Calculated properties

crystal	symmetry	functional	smallest principal electron effective mass [m_e]	largest principal electron effective mass [m_e]	n-type DOS effective mass [m_e]	300 K effective density of conduction-band states N$_C$ [cm^-3]	valence-band hole effective mass [m_e]	m$_h$* in the lightest direction [m_e]
Cu2CdSnTeSe3	Cm	HSE06 with spin–orbit coupling	0.085	0.099	0.082	5.9e+17	0.50	0.29